Calculated properties

orthorhombic CsLa2CuSe4 (Cmcm) was studied in r2SCAN+rVV10, where its C_v(50 K) equals 94.4 J/(mol K), its C_v(100 K) equals 157.6 J/(mol K), its C_v(200 K) equals 187.2 J/(mol K), its C_v(298 K) equals 193.6 J/(mol K), its C_v(600 K) equals 198.4 J/(mol K) and its C_v(1000 K) equals 199.2 J/(mol K).

Within r2SCAN, orthorhombic CaAu5Al2 (Immm) is found to have a distance to the convex hull of 86 meV/atom, a cohesive energy of 3.79 eV atom⁻¹, a total DOS at the Fermi energy of 0.31 per eV per atom, an unrenormalized Sommerfeld coefficient γ_0 of 5.84 mJ/(mol K²), a volumetric mass density of 11.4 g/cm^3 and a formation energy per atom including spin-orbit coupling of -0.498 eV atom⁻¹.

Within PBEsol+DMFT, orthorhombic TaV2WTe8 (Imm2) is found to have a Sommerfeld parameter γ of 42.17 mJ/(mol K²).

Within PBEsol+DMFT, hexagonal Nb2ZnC (P63/mmc) (+2% (10-10) biaxial strain) is found to have a Sommerfeld parameter γ of 2.724 mJ/(mol K²).